Compound, Symmetry, Case, Theory, Result
PtRh, P4/mmm, -, SevenNet-0 (machine-learned potential), lowest optical phonon at the zone centre (negative if imaginary) 78.01 cm⁻¹
CaLaRu2Sn2, P4mm, "(001) in-plane biaxial strain of +4.5%, no out-of-plane cell relaxation", rev-vdW-DF2, "density of states within about 0.2 eV of the Fermi level 0.641 states/eV per atom; energy relative to the unstrained cell 53.69 meV/atom; mean in-plane stress, positive in tension 7.015 GPa"
Fe9LaY2, R-3m, "neutral iron vacancy (site 1 of 3), 36 atoms/cell", HSE06, density of states within about 0.4 eV of the Fermi level 0.549 states/eV per atom; spin polarisation near the Fermi level -48.53 %; net spin moment of the cell 58.63 μB; largest spin moment on one atom 2.905 μB
C4Ge3, Cm, "gallium substituting for germanium (site 4 of 6), sublattice concentration 1/18", r²SCAN, density of states within about 0.4 eV of the Fermi level 0.163 states/eV per atom
CoCsI4Tl, P21/m, -, r2SCAN+U+rVV10, net moment 0.0 μB per atom
ordered SrTe0.8S0.2, I4/mmm, -, r2SCAN+rVV10, elastic constant (C11) 69.2 GPa; elastic constant (C12) 33.9 GPa; elastic constant (C13) 11.5 GPa; elastic constant (C33) 93.7 GPa; elastic constant (C44) 17.6 GPa; elastic constant (C66) 40.6 GPa
Ba2MnHfSe5, Cmc21, -, r2SCAN+rVV10, highest phonon frequency 271 cm-1; highest longitudinal phonon frequency at gamma 271 cm-1; mean phonon frequency 124 cm-1; Debye temperature of the mean phonon frequency 238 K; widest phonon gap 15 cm-1; zero point energy 23.1 meV/atom
ordered Sn0.75Ge0.25S, Pm, at T = 300 K, r2SCAN+rVV10, frequency below which heat is carried (50%) 43 cm-1; frequency below which heat is carried (90%) 106 cm-1
Mo4Si3W, I4/mcm, -, r²SCAN, nearest neighbours (Si–Si) 2.47 Å; nearest neighbours (W–W) 2.47 Å; nearest neighbours (Mo–Si) 2.52 Å
film of orthorhombic K2S3(110) on orthorhombic ZnSb(001), -, -, r2SCAN+rVV10, work of separation 0.414 J/m²; shortest distance across 2.42 Å; interface dipole -1.44 eV
Mg4Rh5Zn, P4/mmm, -, r²SCAN, bulk modulus 138 GPa
Y2Ni4SnSi3, Amm2, -, PET-OMat-S (machine-learned potential), lowest optical phonon at the zone centre (negative if imaginary) 92.46 cm⁻¹
Ba3InP3, Pnma, -, r2SCAN+rVV10, mean Bader charge (Ba) 1.32 e; mean Bader charge (In) 0.69 e; mean Bader charge (P) -1.55 e
Hf2O9Sr3V, C2/m, -, r2SCAN+U, "sizes of spin moments (with spin-orbit coupling, V) 0.77 μB"
Sc4Ir2PdZn, R-3m, -, LDA, density of states within about 0.4 eV of the Fermi level 0.587 states/eV per atom
PtSi4Ti3, Pm, [001] axis strained uniaxially by +1.5%, LDA, calculated band gap 0.0 eV
Sc4Te9Y2, P-3c1, -, r2SCAN+rVV10 shifted to the HSE06 gap, refractive index at long wavelengths 3.12; electronic permittivity 9.73; refractive index at 589 nm 4.21; birefringence at long wavelengths 0.086; birefringence at 589 nm 0.210; onset of direct absorption at 1 per μm 1.47 eV
Co3Pt12Cu, P4/mmm, -, r²SCAN, mean Bader basin volume (Co) 9.7 Å³; mean Bader basin volume (Pt) 16.0 Å³; mean Bader basin volume (Cu) 9.9 Å³
P3RhSi3, P21, -, r2SCAN with spin–orbit coupling, "undoped Seebeck coefficient (best conducting, 900 K) -71 μV/K; undoped Seebeck coefficient (second, 900 K) -65 μV/K; undoped Seebeck coefficient (third, 900 K) -330 μV/K"
AlNTi2 MAX phase, -, -, PBEsol, volume 13 Å³ per atom
stannite CuGaSe4Zn2, I-42m, "magnesium substituting for gallium, in the growth environment that most promotes this defect", r2SCAN with HSE06 band edges, formation energy with Fermi level at valence band top (charge 0) 1.05 eV; formation energy with Fermi level at valence band top (charge -1) 1.11 eV
Au2Mn, I4/mmm, -, r²SCAN, reflectance (450 nm) 42 %; reflectance (550 nm) 46 %; reflectance (633 nm) 44 %; reflectance (650 nm) 47 %
ZrSe2 (zirconium diselenide), R-3m, positive charge carriers (holes), HSE06 with spin–orbit coupling, Seebeck coefficient at 600 K (doping 1e+18 per cm³) 530 μV/K; Seebeck coefficient at 600 K (doping 1e+19 per cm³) 342 μV/K; Seebeck coefficient at 600 K (doping 1e+20 per cm³) 177 μV/K; Seebeck coefficient at 600 K (doping 1e+21 per cm³) 59 μV/K
EuZn13, Fm-3c, -, r²SCAN, log moment slope with log volume 0.01; hydrostatic bulk modulus 87.2 GPa